Simulation summary

crystal	symmetry	system	method	remark	result
CrTiVTe<sub>4</sub>	Cm, monoclinic	-	r2SCAN	-	modulus of rigidity 27 GPa; elastic modulus (E) 69 GPa
HfTi<sub>3</sub>C<sub>4</sub>	Cmmm, orthorhombic	-	r2SCAN	-	ω<sub>p</sub>,mid/ω<sub>p</sub>,max (principal values) 0.98; solar absorptance of a flat surface 50 %; daylight transmittance at a film thickness of 200 nm 0.00 %; localized surface plasmon resonance quality factor −ε<sub>1</sub>/ε<sub>2</sub> at 555 nm 0.00; reflectivity at 555 nm 46 %; reflectance difference between polarizations at 555 nm 1 points
RaPo	Fm-3m, cubic	temperature: 300	Boltzmann equation in the hybrid HSE06	-	direction-averaged lattice thermal conductivity κ<sub>lat</sub> at 300 K from the HSE06 phonon BTE 4.36 W/(m·K); lattice thermal conductivity along the least conductive direction at 300 K (BTE, HSE06) 4.36 W/(m·K); HSE06 Boltzmann-transport lattice thermal conductivity anisotropy (highest/lowest direction) at 300 K 1.00; average phonon linewidth-to-frequency ratio at 300 K from the Boltzmann transport equation with HSE06 1.30 %; proportion of lattice thermal conductivity due to interband phonon tunnelling at 300 K (Boltzmann transport, HSE06) 1.00 %
MnTaO<sub>3</sub>F	P-1, triclinic	-	r2SCAN+U	-	V<sub>zz</sub> at the Mn nucleus -9.02 ×10²¹ V/m²; η<sub>Q</sub>(Mn) 0.59; magnitude of the Mn quadrupole coupling constant 72.0 MHz; highest zero-field quadrupole resonance frequency of the Mn nuclei 20.4 MHz; V<sub>zz</sub> at the Ta nucleus 13.1 ×10²¹ V/m²; η<sub>Q</sub>(Ta) 0.19
Li<sub>7</sub>Nb<sub>12</sub>N<sub>24</sub>	P-1, triclinic	-	LDA	-	density of states within about 0.4 eV of the Fermi energy 0.169 states/eV per atom
SrSnTeO<sub>6</sub>	P312, trigonal	vacancy on the Sr sublattice (V<sub>Sr</sub>), at the chemical potential limit most favorable to the defect	r2SCAN with HSE06 band edges	-	formation energy for E<sub>F</sub> in the middle of the band gap 4.27 eV
Ir8Ga	I4/mmm	-	MACE-MPA-0 (machine-learned potential)	without LO-TO splitting	ω<sub>max</sub>(Γ) 176 cm⁻¹
LuScB<sub>2</sub>O<sub>6</sub>	R-3, rhombohedral	uniaxial [0001] strain of +1%	PET-OMat-S (machine-learned potential)	-	min. optical phonon freq. at Γ (imag. as negative) 134.2 cm⁻¹
BaBi<sub>2</sub>F<sub>8</sub>	C2/m, monoclinic	-	r2SCAN	without LO-TO splitting	ω<sub>max</sub>(Γ) 420 cm⁻¹
W<sub>3</sub>Si<sub>2</sub>	P4/mbm, tetragonal	-	PBEsol	-	density of states within about 0.2 eV of the Fermi energy 0.560 states/eV per atom; Hill shear modulus 87.71 GPa; VRH Young's modulus 237.2 GPa; c<sub>11</sub> 340.9 GPa; c<sub>12</sub> 245.9 GPa; c<sub>13</sub> 224.5 GPa
RbKNb<sub>2</sub>O<sub>6</sub>	I4mm, tetragonal	-	r2SCAN	-	atomic volume 13.4 Å3/atom
Nb<sub>5</sub>Mo<sub>3</sub>	P4/mmm, tetragonal	4.5 GPa	r2SCAN	-	min. optical phonon freq. at Γ (imag. as negative) 54.37 cm⁻¹